Calculated properties

When an ultrathin sheet of silver tetrachloroaluminate [C2/m] (4-layer stack) is calculated with PET-OMat-S+D3(BJ) (machine-learned potential), the cleavage energy is 0.23 J/m².